Calculated properties

rhombohedral F7 Lu2 Na1 (R-3m) by DFT-r2SCAN => cell volume V (hexagonal axes, Z = 3) 404.4 Å³